CuMgInTe3 (No. 8), (010) facet by r²SCAN+rVV10 -> surface semilocal electron affinity 4.05 eV, surface semilocal ionisation energy 4.90 eV
TaNbV2Ni2 (No. 38) by r2SCAN -> nearest neighbours (V–Ni) 2.36 Å, nearest neighbours (V–V) 2.36 Å, nearest neighbours (Ni–Ni) 2.40 Å, nearest neighbours (Ta–Ni) 2.73 Å, nearest neighbours (Nb–Ni) 2.78 Å
Sc3PdGa5 (P-62m) by r2SCAN -> resistivity times mean free path along worst axis 41.3 ×10⁻¹⁶ Ω m²
Cr2IrO6 (No. 136) by r2SCAN -> largest atomic moment 1.92 μB, magnetisation 0.39 T, size of the spin polarisation at Fermi level 99 %, lead of parallel spins over the best other order 53 meV per magnetic atom
Hf8Sn (No. 139) by r2SCAN -> states at Fermi level with spin-orbit coupling 1.02 per eV per atom
Ta2Ni9Al (P4/mmm) by r2SCAN -> wavelength (dip in reflectance) 630 nm, reflectance (dip in reflectance) 58 %
Pt2CuAl (No. 99) by HSE06 (remark: doubtful: it includes the strain energy of another functional's geometry) -> formation energy -0.58 eV/atom
I4/mcm Ni2B(101) on Fm-3m BaO(100) by r²SCAN+rVV10 (remark: this method failed a lab check: work of separation) -> work of separation 1.40 J/m²
SrPtO3 (No. 63) by r²SCAN + spin-orbit coupling (remark: The undoped crystal's own electrons and holes change the coefficient by 10 μV/K or more up to 10¹⁸ per cm³ at 900 K, and the second set's often at heavier doping and lower temperature too. Those values hang on the gap, and on giving electrons and holes the same relaxation time. r2SCAN usually makes a gap too narrow. HSE06 gives these bands a gap of 2.86 eV) -> undoped Seebeck coefficient (a, 900 K) -772 μV/K, undoped Seebeck coefficient (b, 900 K) -842 μV/K, undoped Seebeck coefficient (c, 900 K) 647 μV/K
Ca2AgSi2 (No. 12) by r2SCAN -> plasma frequency 3.15 eV, rms Fermi velocity 5.20 ×10⁵ m/s, resistivity times mean free path 26.6 ×10⁻¹⁶ Ω m², lowest plasma frequency 2.20 eV, highest plasma frequency 3.83 eV, resistivity times mean free path along best axis 19.2 ×10⁻¹⁶ Ω m²
Ag2UO4 (No. 139) by HSE06 -> volume 15.6 Å³/atom
In2Cr2TiS6 (No. 12) by r²SCAN + spin-orbit coupling -> magnetic anisotropy constant 0.035 MJ/m³, magnetic anisotropy energy 0.025 meV per magnetic atom
BaSr2Pb3S6 (No. 12), lattice parameters set to BaCa2Pb3S6 values by r2SCAN -> lowest optical phonon at the zone centre (negative if imaginary) 50.97 cm⁻¹, mean electronic relative permittivity 6.719, long-wavelength refractive index (mean over directions) 2.592
Sr3Ir7Ga2 (No. 166) by r2SCAN -> mean Bader charge (Sr) 1.35 e, mean Bader charge (Ir) -0.75 e, mean Bader charge (Ga) 0.58 e
ZrRh4Zn2Ge (No. 123) by r2SCAN -> field gradient Vzz (Ge) -1.02 ×10²¹ V/m², field gradient's asymmetry (Ge) 0.00, quadrupole coupling size (Ge) 4.82 MHz, highest NQR line (Ge) 0.803 MHz
NaLiZnGeSe4 (No. 7) by r²SCAN+rVV10+SOC -> volume 25.1 Å³/atom
MgTa2S4 (No. 44), (010) facet, top layer Mg, then 2 S, from the bulk band edges by HSE06 -> surface ionization energy 3.85 eV
TlNiCrCl6 (No. 149) by r²SCAN+U+rVV10 -> energy above hull 42 meV/atom, density 3.78 g/cm³, formation energy with spin-orbit coupling -1.196 eV/atom
1T-ZrS2 by HSE06 -> electronic permittivity 7.35, refractive index 2.71, birefringence 0.751, reflectance below the gap 0.212, electronic polarisability 11.1 Å³ per formula unit; vs measured: electronic permittivity 9.23 (in the basal plane, infrared reflectivity), refractive index 3.14 (at 589 nm, middle principal value)
CaInNbO5 (C2/c), electrons by r²SCAN + spin-orbit coupling -> highest power factor over relaxation time (300 K) 3.1 ×10¹⁰ W/(m K² s), highest power factor over relaxation time (600 K) 10 ×10¹⁰ W/(m K² s), highest power factor over relaxation time (900 K) 19 ×10¹⁰ W/(m K² s)
La2ZrIr4Ge3 (No. 115) by r2SCAN (remark: metallic, and in good metals electrons carry most of the heat) -> bulk over shear modulus 2.78, longitudinal sound speed 4.45 km/s, transverse sound speed 2.19 km/s, mean sound speed 2.46 km/s, Debye temperature 273 K, minimum lattice thermal conductivity 0.68 W/(m K)
Ti3Si5C8 (No. 156) by HSE06 -> calculated smallest direct gap 1.427 eV
Hg2SbI2 (P-1) by PET-OMat-S+D3(BJ) (machine-learned potential) -> formation energy -0.36 eV/atom
Ba2CdIrO6 (Fm-3m) by r2SCAN -> mean Bader charge (Ba) 1.61 e, mean Bader charge (Cd) 1.39 e, mean Bader charge (Ir) 2.27 e, mean Bader charge (O) -1.15 e
Zr6CuBi2 (No. 189) by r2SCAN -> ratio of the second-greatest to the greatest of the three principal plasma energies 0.41, share of sunlight that a flat surface absorbs 47 %, transmittance of daylight through a film 200 nm thick 0.00 %, plasmonic quality −ε1/ε2 at 555 nm 0.00, reflectance at 555 nm 51 %, contrast of the reflectance between polarisations at 555 nm 2 points
TcF6 (No. 62) by r²SCAN+rVV10 -> electrons per atom (filled shells, Tc 4d) 4.0, band centre from the valence band top (filled shells, Tc 4d) -6.28 eV, electrons per atom (filled shells, F 2p) 5.4, band centre from the valence band top (filled shells, F 2p) -4.29 eV
AcScGa2O6 (No. 148) by r2SCAN -> distance to the next valence band 0.04 eV
Cs2GaScO4 (No. 10) by r²SCAN+D3(BJ) -> lowest optical phonon at the zone centre (negative if imaginary) 23.90 cm⁻¹, mean electronic relative permittivity 4.322, long-wavelength refractive index (mean over directions) 2.079
HfSnSe2Te2 (P-3m1), V substituting for Hf, 1 in 4 by rVV10 (remark: doubtful) -> net spin moment of the cell 1.511 μB
Na3Mn2SbO6 (C2/m), at 300 K by r²SCAN+U -> cubic forces at classical thermal displacements percent of harmonic 18, four phonon percent of heat carrying phonons scattering 10, tunnelling percent of conductivity 6
PbSb2Te4 (No. 166), (0001) facet, top layer Te, then Sb by r²SCAN+rVV10 -> outer atoms move out from slab middle (Te) -0.01 Å
ordered Ta0.4375Nb0.5625 (No. 221) by r2SCAN -> plasma frequency 7.98 eV, rms Fermi velocity 5.74 ×10⁵ m/s, resistivity times mean free path 4.72 ×10⁻¹⁶ Ω m²